Simulation summary

Q: What does HSE06+SOC give for valence-band holes in BaTiV2O8 (barium titanium vanadium oxide) in C2/m?
A: The maximum S²σ/τ at 300 K is 9.8 ×10¹⁰ W/(m K² s), the maximum S²σ/τ at 600 K is 17 ×10¹⁰ W/(m K² s) and the maximum S²σ/τ at 900 K is 22 ×10¹⁰ W/(m K² s).

Task: estimate the r2SCAN+rVV10 result for AgMgZn2Se4 (silver magnesium zinc selenide) in I-42m (T = 300 K).
Answer: phonon frequency below which 50% of the heat is carried 30 cm⁻¹ and phonon frequency below which 90% of the heat is carried 93 cm⁻¹

Task: estimate the r2SCAN+rVV10 result for C8H8Cu2Mo4N4O13 in P-1.
Answer: magnetic moment 0.00 Bohr magnetons per atom

Q: What does linear response in r2SCAN give for HfWSi (hafnium tungsten silicide) in Pnma?
A: The e-ph coupling parameter λ from the r²SCAN meta-GGA is 0.32.

Q: What does DFT-HSE06 give for Gd5As2O10F in P1?
A: The calculated min. direct gap is 5.06 eV.

Task: estimate the r2SCAN+SOC result for CaPbVCl6 (calcium lead vanadium chloride) in P-31c.
Answer: orbital magnetic moment of vanadium with spins along c -0.034 Bohr magnetons and V orbital magnetic moment (spin quantization axis along [1 −1 0]) -0.033 Bohr magnetons

Q: What does DFT-r2SCAN give for Ba2CaPtO6 (barium calcium platinum oxide) in Fm-3m?
A: The imaginary part of the interband dielectric function at 3 eV is 0.18 and the imaginary part of the interband dielectric function at 5 eV is 3.8.

Q: What does LAK give for pyrite-type NiSe2 in Pa-3 (remark: in its own antiferromagnetic order)?
A: The magnetic moment is 0.00 Bohr magnetons per atom.